crystal	space group	method	cell volume [Å³]	number of atoms in the cell
Pb3Sn3S2Se4	C2, monoclinic	N12	653.4	24